Calculated properties

SrMg6In2 (space group P4/mmm, #123)
functional: r2SCAN
L* value: 89
color coordinate a*: 1
CIELAB b* (+ yellow, − blue): 1
CIELAB chroma C*: 2

IrGa3 (space group Imm2, #44)
functional: r2SCAN
L* value: 78
color coordinate a*: -1
CIELAB b* (+ yellow, − blue): 0.00
CIELAB chroma C*: 1

MgPd6Cu2 (space group P4_2/mnm, #136)
functional: r2SCAN
L* value: 83
color coordinate a*: 1
CIELAB b* (+ yellow, − blue): 5
CIELAB chroma C*: 5

Ba2SrLaS4 (space group P2/m)
functional: r2SCAN+rVV10
L* value: 33
color coordinate a*: -1
CIELAB b* (+ yellow, − blue): -14
CIELAB chroma C*: 14

LaY2Sn7 (space group Cmmm, #65)
functional: r2SCAN
L* value: 85
color coordinate a*: -1
CIELAB b* (+ yellow, − blue): 1
CIELAB chroma C*: 1

MgIn (space group I4_1/amd, #141)
functional: r2SCAN
L* value: 94
color coordinate a*: 0.00
CIELAB b* (+ yellow, − blue): -1
CIELAB chroma C*: 1

NaAg4Br6 (space group Amm2, #38)
functional: r2SCAN+rVV10
L* value: 34
color coordinate a*: -3
CIELAB b* (+ yellow, − blue): -10
CIELAB chroma C*: 11

Ba2GaSnN (space group P2_1/m, #11)
functional: r2SCAN+rVV10
L* value: 67
color coordinate a*: -3
CIELAB b* (+ yellow, − blue): 3
CIELAB chroma C*: 4

LiTlTeS3 (space group Cmcm, #63)
functional: r2SCAN
L* value: 71
color coordinate a*: -2
CIELAB b* (+ yellow, − blue): -4
CIELAB chroma C*: 4

Co2RhAl3 (space group P4/mmm, #123)
functional: r2SCAN
L* value: 74
color coordinate a*: -1
CIELAB b* (+ yellow, − blue): 6
CIELAB chroma C*: 6

Sr2MgAu4Al3 (space group P-4m2, #115)
functional: r2SCAN
L* value: 87
color coordinate a*: 2
CIELAB b* (+ yellow, − blue): 0.00
CIELAB chroma C*: 2

Ca2CoCuN (space group P4/mmm, #123)
functional: r2SCAN
L* value: 73
color coordinate a*: 3
CIELAB b* (+ yellow, − blue): 1
CIELAB chroma C*: 3

Mo2Mn3Fe (space group P6_3/mmc, #194)
functional: r2SCAN
L* value: 83
color coordinate a*: 0.00
CIELAB b* (+ yellow, − blue): 1
CIELAB chroma C*: 1

BaAu5Ga2 (space group Immm, #71)
functional: r2SCAN
L* value: 86
color coordinate a*: -4
CIELAB b* (+ yellow, − blue): 7
CIELAB chroma C*: 8

ordered Sc3GeSe1.5S0.5 (space group C2/m, #12)
functional: r2SCAN
L* value: 69
color coordinate a*: 0.00
CIELAB b* (+ yellow, − blue): 7
CIELAB chroma C*: 7

SrTiIr2Al (space group I-4m2, #119)
functional: r2SCAN
L* value: 74
color coordinate a*: 6
CIELAB b* (+ yellow, − blue): -4
CIELAB chroma C*: 8

Sr2NiO3F (space group I4mm, #107)
functional: r2SCAN+U
L* value: 42
color coordinate a*: -12
CIELAB b* (+ yellow, − blue): -2
CIELAB chroma C*: 12

FePt6Ag (space group P4/mmm)
functional: r2SCAN
L* value: 88
color coordinate a*: -1
CIELAB b* (+ yellow, − blue): 1
CIELAB chroma C*: 2

Ca4Au3In (space group Pmm2, #25)
functional: r2SCAN
L* value: 80
color coordinate a*: 3
CIELAB b* (+ yellow, − blue): 14
CIELAB chroma C*: 15

TaNb2Ge (space group I-4, #82)
functional: r2SCAN
L* value: 78
color coordinate a*: 1
CIELAB b* (+ yellow, − blue): 2
CIELAB chroma C*: 2

LaIr3Ga2 (space group P6/mmm, #191)
functional: r2SCAN
L* value: 82
color coordinate a*: -2
CIELAB b* (+ yellow, − blue): 5
CIELAB chroma C*: 5

CrB2 (space group P63/mmc)
functional: r2SCAN
L* value: 73
color coordinate a*: 1
CIELAB b* (+ yellow, − blue): -4
CIELAB chroma C*: 4

Mg4CuAg2 (space group R-3m, #166)
functional: r2SCAN
L* value: 85
color coordinate a*: 6
CIELAB b* (+ yellow, − blue): -8
CIELAB chroma C*: 10

La2Pd6Sn (space group P-3m1, #164)
functional: r2SCAN
L* value: 77
color coordinate a*: 2
CIELAB b* (+ yellow, − blue): 2
CIELAB chroma C*: 3

ScPt8 (space group I4/mmm, #139)
functional: r2SCAN
L* value: 83
color coordinate a*: 1
CIELAB b* (+ yellow, − blue): 5
CIELAB chroma C*: 5

Mg3Rh3Ga2 (space group Immm, #71)
functional: r2SCAN
L* value: 78
color coordinate a*: 0.00
CIELAB b* (+ yellow, − blue): 6
CIELAB chroma C*: 6

Co4ZnGe6 (space group I-42m)
functional: r2SCAN
L* value: 74
color coordinate a*: -1
CIELAB b* (+ yellow, − blue): -1
CIELAB chroma C*: 2

Sr2Co4GaSi3 (space group P4mm, #99)
functional: r2SCAN
L* value: 70
color coordinate a*: 1
CIELAB b* (+ yellow, − blue): -3
CIELAB chroma C*: 3

Pt6Zn5Si (space group Immm, #71)
functional: r2SCAN
L* value: 78
color coordinate a*: 2
CIELAB b* (+ yellow, − blue): 8
CIELAB chroma C*: 8

ZrTiCS (space group P6_3mc, #186)
functional: r2SCAN
L* value: 71
color coordinate a*: -1
CIELAB b* (+ yellow, − blue): 8
CIELAB chroma C*: 8

GaBi (gallium bismuthide) (space group C2/m, #12)
functional: r2SCAN+rVV10
L* value: 94
color coordinate a*: -1
CIELAB b* (+ yellow, − blue): 4
CIELAB chroma C*: 4

ScMgZr2O (space group P4/mmm)
functional: r2SCAN
L* value: 76
color coordinate a*: 1
CIELAB b* (+ yellow, − blue): 0.00
CIELAB chroma C*: 1